{"formula": "WCl4", "sg": "P-1", "xc": "r²SCAN+U+rVV10", "mean on site force constant (W) [N/m]": 293, "mean on site force constant (Cl) [N/m]": 107}
{"formula": "monoclinic Ag2BaF8Sn", "sg": "P2/m, monoclinic", "xc": "r2SCAN", "mean on site force constant (Ag) [N/m]": 53, "mean on site force constant (Ba) [N/m]": 99, "mean on site force constant (Sn) [N/m]": 538, "mean on site force constant (F) [N/m]": 105}